Calculations on Li2GeO3 [C2/m] with r²SCAN yield a magnetic moment of 0.00 μB per formula unit. Calculations on Sb4 Ta1 W4 [I4/m] with r²SCAN yield a total magnetic moment of 0.00 μB/formula unit. Calculations on Ca11 Co8 Ge12 O48 Pd1 [C2] with r2SCAN+U yield a total spin moment of 0.00 μB per formula unit. Calculations on Na1 O6 Os1 Sr2 [P2₁/c] with r²SCAN yield a magnetic moment of 1.0 μB/formula unit.